Compound	Symmetry	Functional	Curie temp. [K]	T$_{MFA}$ [K]	Curie-Weiss temperature θ$_{CW}$ [K]	Magnon energy bandwidth [meV]
La$_{5}$Ge$_{2}$Bi$_{2}$	Cmce	r²SCAN	36	42	42	200
RaLaCo$_{2}$O$_{5}$	C2/m	r²SCAN	232	407	-437	87
La$_{3}$MgAl$_{2}$O$_{9}$	P$\bar{3}$m1	r²SCAN	106	136	136	649
ScCo3C	Pm-3m	r²SCAN	434	535	535	386